{"compound": "berthierite (FeSb2S4)", "method": "PBEsol", "conventional cell volume (28 atoms) [Å³]": 529.0, "volume per atom [Å³]": 18.89}